Computed values

r2SCAN+rVV10 gives a cubic LaAlO₃ (110) (distorted by relaxation)/graphene junction (remark: an idealized interface; this method failed its lab check) an inverse interfacial capacitance density in the optical limit of 12.5 m²/F and an interface contribution to EOT (frozen ions) of 4.3 angstrom. r2SCAN+rVV10 predicts that a monoclinic ScAl₃N₄ (010)/fcc Au (111) junction (remark: an idealized interface; this method failed its lab check) has an inverse interfacial capacitance density in the optical limit of -1.5 m²/F and an interface contribution to EOT (frozen ions) of -0.5 angstrom.